| Formula | Space group | Theory | Unit cell volume (10 atoms) [Å³] |
|---|---|---|---|
| GaAgMg$_2$Ba | I4mm | r2SCAN | 262.6 |